DFT results

Compound, Symmetry, Method, Least Grüneisen parameter of a zone-centre line above 50 cm⁻¹, Highest zone-centre line's Grüneisen parameter, Highest zone-centre line's slope with pressure [cm⁻¹ per GPa], "Highest vibration at Γ, without the longitudinal shift [cm⁻¹]", Highest Raman-active line's slope with pressure [cm⁻¹ per GPa], Bulk modulus under hydrostatic pressure [GPa]
BePt6Ir2Si3, R3m, r2SCAN, 1.73, 2.38, 5.12, 513, 5.12, 238